Calculations on amorphous Si43Ta39Mg18 oxide with DFT-r2SCAN (remark: a learned potential made the glass) yield a calculated E_g including tail states of 3.805 eV.
Calculations on a-N₅₇.₁₄Si₄₂.₈₆ with DFT-HSE06 (remark: a learned potential made the glass) yield a calculated gap including band-tail states of 4.21 eV.
With DFT-HSE06, we obtain for a-Si₀.₈Al₀.₁₄Ti₀.₀₆O₁.₁₇N₀.₅ (remark: a learned potential made the glass) a calculated E_g including tail states of 3.405 eV.
Calculations on a-SiO₂–Y₂O₃ (83.7 mol% SiO₂, 16.3 mol% Y₂O₃) with DFT-HSE06 (remark: a learned potential made the glass) yield a calculated E_g including tail states of 5.903 eV.
Calculations on a-SiO₂–Sc₂O₃ (83 mol% SiO₂, 17 mol% Sc₂O₃) with DFT-HSE06 (remark: a learned potential made the glass) yield a calculated E_g including tail states of 5.824 eV.
With DFT-HSE06, we obtain for amorphous Si68Al21Ta11 oxide (remark: a learned potential made the glass) a calculated E_g including tail states of 5.151 eV.
With DFT-HSE06, we obtain for a-SiO₂–Y₂O₃–TiO₂ (75.9 mol% SiO₂, 14.9 mol% Y₂O₃, 9.2 mol% TiO₂) (remark: a learned potential made the glass) a calculated E_g including tail states of 5.020 eV.
With DFT-HSE06, we obtain for a-La₀.₅₃Si₀.₃₇Al₀.₁O₁.₄₉N₀.₁₃ (remark: a learned potential made the glass) a calculated E_g including tail states of 4.859 eV.